Computed values

Task: estimate the r2SCAN+rVV10 and r2SCAN result for RbSrCl3 [Pnma].
Answer: strongest infrared line wavenumber 217 1/cm, absolute infrared intensity of the most intense band 130 km/mol, sum of infrared (IR) band intensities 613 km/mol and maximum polar LO phonon wavenumber 262 1/cm

Task: estimate the r2SCAN+U and HSE06 result for LaFeF6 [Fm-3m].
Answer: strongest infrared line wavenumber 445 1/cm, absolute infrared intensity of the most intense band 2687 km/mol, sum of infrared (IR) band intensities 3433 km/mol and maximum polar LO phonon wavenumber 599 1/cm